DFT-r2SCAN gives Sr2ZnPtO6 (space group P21/c) a magnetic moment of 0.20 μB/atom.